First-principles data

Compound; Symmetry; Theory; Result
InZn₂Hf₂; Cmmm, #65; r2SCAN; "Zn NQCC (absolute value) 8.16 MHz; maximum zinc nuclear quadrupole resonance (NQR) frequency 2.19 MHz; principal component of the electric field gradient at the indium site 9.99 ×10²¹ V/m²; quadrupole asymmetry parameter for indium 0.82; In NQCC (absolute value) 186 MHz; maximum indium nuclear quadrupole resonance (NQR) frequency 29.3 MHz"
MgZrSb2; P-3m1; r2SCAN+rVV10; "Zr NQCC (absolute value) 18.5 MHz; maximum zirconium nuclear quadrupole resonance (NQR) frequency 5.55 MHz; principal component of the electric field gradient at the antimony site -2.68 ×10²¹ V/m²; quadrupole asymmetry parameter for antimony 0.00; Sb NQCC (absolute value) 35.2 MHz; maximum antimony nuclear quadrupole resonance (NQR) frequency 10.6 MHz"
ZnMnZr₂; P4/mmm, #123; r2SCAN; "Mn NQCC (absolute value) 14.5 MHz; maximum manganese nuclear quadrupole resonance (NQR) frequency 4.35 MHz; principal component of the electric field gradient at the zinc site -0.04 ×10²¹ V/m²; quadrupole asymmetry parameter for zinc 0.00; Zn NQCC (absolute value) 0.129 MHz; maximum zinc nuclear quadrupole resonance (NQR) frequency 0.039 MHz"
Mn₂CaSrO₆; I4̄2m, #121; r2SCAN+U; "Ca NQCC (absolute value) 2.06 MHz; maximum calcium nuclear quadrupole resonance (NQR) frequency 0.441 MHz; principal component of the electric field gradient at the manganese site 1.06 ×10²¹ V/m²; quadrupole asymmetry parameter for manganese 0.00; Mn NQCC (absolute value) 8.49 MHz; maximum manganese nuclear quadrupole resonance (NQR) frequency 2.55 MHz"
SnGaLa; Cc, #9; r2SCAN; "Ga NQCC (absolute value) 5.37 MHz; maximum gallium nuclear quadrupole resonance (NQR) frequency 2.92 MHz; principal component of the electric field gradient at the tin site -10.3 ×10²¹ V/m²; quadrupole asymmetry parameter for tin 0.36"
ZnPdBa; P6₃/mmc, #194; r2SCAN; "Pd NQCC (absolute value) 100 MHz; maximum palladium nuclear quadrupole resonance (NQR) frequency 30.1 MHz; principal component of the electric field gradient at the zinc site 7.74 ×10²¹ V/m²; quadrupole asymmetry parameter for zinc 0.00; Zn NQCC (absolute value) 22.8 MHz; maximum zinc nuclear quadrupole resonance (NQR) frequency 6.85 MHz"
Sn₃Ru₂CoSc₃; P6̄2m, #189; r2SCAN; "Co NQCC (absolute value) 124 MHz; maximum cobalt nuclear quadrupole resonance (NQR) frequency 26.6 MHz; principal component of the electric field gradient at the ruthenium site 7.25 ×10²¹ V/m²; quadrupole asymmetry parameter for ruthenium 0.00; Ru NQCC (absolute value) 80.6 MHz; maximum ruthenium nuclear quadrupole resonance (NQR) frequency 24.2 MHz"
BiNaF₄; P4/mmm, #123; r2SCAN; "Bi NQCC (absolute value) 67.9 MHz; maximum bismuth nuclear quadrupole resonance (NQR) frequency 11.3 MHz; principal component of the electric field gradient at the fluorine site 4.39 ×10²¹ V/m²; quadrupole asymmetry parameter for fluorine 0.75"
C₁₇H₁₇NO₄Zn; C2, #5; r2SCAN+rVV10; "Zn NQCC (absolute value) 12.5 MHz; maximum zinc nuclear quadrupole resonance (NQR) frequency 3.58 MHz"
GeVSe₃; P1̄, #2; r2SCAN+rVV10; "V NQCC (absolute value) 7.01 MHz; maximum vanadium nuclear quadrupole resonance (NQR) frequency 1.49 MHz"
SrMgAl4; P6/mmm; r2SCAN; "Mg NQCC (absolute value) 0.240 MHz; maximum magnesium nuclear quadrupole resonance (NQR) frequency 0.072 MHz; principal component of the electric field gradient at the aluminum site 1.60 ×10²¹ V/m²; quadrupole asymmetry parameter for aluminum 0.00; Al NQCC (absolute value) 5.67 MHz; maximum aluminum nuclear quadrupole resonance (NQR) frequency 1.70 MHz"
MnCaP₂O₇; P2₁/c, #14; r2SCAN+U; "Mn NQCC (absolute value) 46.8 MHz; maximum manganese nuclear quadrupole resonance (NQR) frequency 13.7 MHz"
ordered Rb₀.₅K₀.₅Br; R3̄m, #166; r2SCAN+rVV10; "K NQCC (absolute value) 0.433 MHz; maximum potassium nuclear quadrupole resonance (NQR) frequency 0.217 MHz; principal component of the electric field gradient at the bromine site -0.028 ×10²¹ V/m²; quadrupole asymmetry parameter for bromine 0.00; Br NQCC (absolute value) 0.206 MHz; maximum bromine nuclear quadrupole resonance (NQR) frequency 0.103 MHz"
C₁₃H₁₀Cl₅NO; P1̄, #2; r2SCAN+rVV10; "N NQCC (absolute value) 3.79 MHz; maximum nitrogen nuclear quadrupole resonance (NQR) frequency 3.04 MHz"
BiTi₂Sc₂Sb; I4mm, #107; r2SCAN; "Bi NQCC (absolute value) 56.7 MHz; maximum bismuth nuclear quadrupole resonance (NQR) frequency 9.24 MHz; principal component of the electric field gradient at the antimony site -0.61 ×10²¹ V/m²; quadrupole asymmetry parameter for antimony 0.89; Sb NQCC (absolute value) 7.98 MHz; maximum antimony nuclear quadrupole resonance (NQR) frequency 2.15 MHz"
KZnSbSe3; P21/m; r2SCAN+rVV10; "Zn NQCC (absolute value) 2.59 MHz; maximum zinc nuclear quadrupole resonance (NQR) frequency 0.724 MHz; principal component of the electric field gradient at the antimony site -13.6 ×10²¹ V/m²; quadrupole asymmetry parameter for antimony 0.11; Sb NQCC (absolute value) 179 MHz; maximum antimony nuclear quadrupole resonance (NQR) frequency 53.5 MHz"
ScCuCaTe₂Se; Cmcm, #63; r2SCAN; "Cu NQCC (absolute value) 2.26 MHz; maximum copper nuclear quadrupole resonance (NQR) frequency 1.14 MHz; principal component of the electric field gradient at the scandium site -0.66 ×10²¹ V/m²; quadrupole asymmetry parameter for scandium 0.80; Sc NQCC (absolute value) 3.51 MHz; maximum scandium nuclear quadrupole resonance (NQR) frequency 0.700 MHz"
Cr₂Cu₂O₇; Fdd2, #43; r2SCAN+U; "Cr NQCC (absolute value) 17.4 MHz; maximum chromium nuclear quadrupole resonance (NQR) frequency 9.52 MHz"
Bi₂VY₆; P6̄2m, #189; r2SCAN+rVV10; "Bi NQCC (absolute value) 6.22 MHz; maximum bismuth nuclear quadrupole resonance (NQR) frequency 1.04 MHz"
BaAlBi2; Cmcm; r2SCAN+rVV10; "Al NQCC (absolute value) 3.51 MHz; maximum aluminum nuclear quadrupole resonance (NQR) frequency 1.05 MHz"
Rh₃Co₃CaAs₄; P6̄m2, #187; r2SCAN; "Co NQCC (absolute value) 17.9 MHz; maximum cobalt nuclear quadrupole resonance (NQR) frequency 3.55 MHz; principal component of the electric field gradient at the rhodium site 3.55 ×10²¹ V/m²; quadrupole asymmetry parameter for rhodium 0.63"
Sr₃O₂I₂; C2/m, #12; r2SCAN+rVV10; "I NQCC (absolute value) 130 MHz; maximum iodine nuclear quadrupole resonance (NQR) frequency 38.5 MHz"
IrRhMoNb; Pmmm, #47; r2SCAN; "Mo NQCC (absolute value) 0.715 MHz; principal component of the electric field gradient at the rhodium site 2.54 ×10²¹ V/m²; quadrupole asymmetry parameter for rhodium 0.58"
VNbO₄; C2/m, #12; r2SCAN+U; "V NQCC (absolute value) 9.78 MHz; maximum vanadium nuclear quadrupole resonance (NQR) frequency 2.09 MHz"
CrVB₄; Immm, #71; r2SCAN; "Cr NQCC (absolute value) 8.38 MHz; maximum chromium nuclear quadrupole resonance (NQR) frequency 4.29 MHz; principal component of the electric field gradient at the boron site 0.54 ×10²¹ V/m²; quadrupole asymmetry parameter for boron 0.05; B NQCC (absolute value) 0.533 MHz; maximum boron nuclear quadrupole resonance (NQR) frequency 0.267 MHz"
Rh₄HfLa₂As₃; P4̄m2, #115; r2SCAN; "Hf NQCC (absolute value) 859 MHz; maximum hafnium nuclear quadrupole resonance (NQR) frequency 184 MHz"
Ru₂BaXe₅F₂₂; Fmmm, #69; r2SCAN; "Ru NQCC (absolute value) 32.5 MHz; maximum ruthenium nuclear quadrupole resonance (NQR) frequency 9.75 MHz"
Cs2AuICl6; I4/mmm; r2SCAN+rVV10; "I NQCC (absolute value) 2523 MHz; maximum iodine nuclear quadrupole resonance (NQR) frequency 757 MHz"
AcCdIO6; P312; r2SCAN; "I NQCC (absolute value) 9.21 MHz; maximum iodine nuclear quadrupole resonance (NQR) frequency 2.76 MHz; principal component of the electric field gradient at the oxygen site 14.0 ×10²¹ V/m²; quadrupole asymmetry parameter for oxygen 0.32; O NQCC (absolute value) 8.69 MHz; maximum oxygen nuclear quadrupole resonance (NQR) frequency 2.56 MHz"
NiCsH₃; P6₃/mmc, #194; r2SCAN; "Ni NQCC (absolute value) 9.75 MHz; maximum nickel nuclear quadrupole resonance (NQR) frequency 4.88 MHz; principal component of the electric field gradient at the hydrogen site -0.50 ×10²¹ V/m²; quadrupole asymmetry parameter for hydrogen 0.39; H NQCC (absolute value) 0.035 MHz; maximum hydrogen nuclear quadrupole resonance (NQR) frequency 0.029 MHz"
reppiaite (Mn₅V₂O₁₂H₄); -; r2SCAN+U; "H NQCC (absolute value) 0.286 MHz; maximum hydrogen nuclear quadrupole resonance (NQR) frequency 0.215 MHz"
TaNbB; Cmcm; r2SCAN; "Nb NQCC (absolute value) 22.1 MHz; maximum niobium nuclear quadrupole resonance (NQR) frequency 3.68 MHz; principal component of the electric field gradient at the boron site 0.30 ×10²¹ V/m²; quadrupole asymmetry parameter for boron 0.50; B NQCC (absolute value) 0.291 MHz; maximum boron nuclear quadrupole resonance (NQR) frequency 0.151 MHz"